Computed values

rutile MgF2 [P42/mnm], +2% biaxial strain in the (110) plane | G0W0+BSE | binding energy of the lowest zero-momentum exciton: 1.656 eV | energy of the first bright exciton: 9.829 eV | refractive index at λ = 589 nm from the Bethe–Salpeter equation: 1.380 [measured: unstrained MgF2 (P42/mnm): refractive index 1.378 (293 K)]
Ba3AgUS6 [#167] | r²SCAN+rVV10 and PBEsol+U | vibrational frequency with the highest IR intensity: 299 cm^-1 | IIR of the strongest band: 978 km/mol | IR intensity summed over all modes: 4290 km/mol | ωLO,max: 332 cm^-1
Mg2Rh2P [#127] | DFT-r2SCAN | CIE 1976 lightness: 75 | color coordinate a*: 1 | yellowness (b*): 4 | C*: 4
Li4Ti5V3O16 [#8] | r²SCAN+U | heat of formation: -2.90 eV atom⁻¹